DFT results

amorphous W80Ni20
functional: r2SCAN
remark: a learned potential made the glass; some cells are partly ordered
ρKG(300 K): 138 micro-ohm cm

a-Cu0.5Hf0.5
functional: r2SCAN
remark: a learned potential made the glass
ρKG(300 K): 184 micro-ohm cm

non-crystalline N27Ni54Zr19
functional: r2SCAN
remark: a learned potential made the glass; the alloy has partly unmixed
ρKG(300 K): 261 micro-ohm cm